Calculated properties

Within HSE06, ordered In₀.₇₅Al₀.₂₅P₀.₇₅As₀.₂₅ (space group P3m1, trigonal) (remark: doubtful: it includes the strain energy of another functional's geometry) is found to have a formation energy from the elements of -0.40 eV per atom.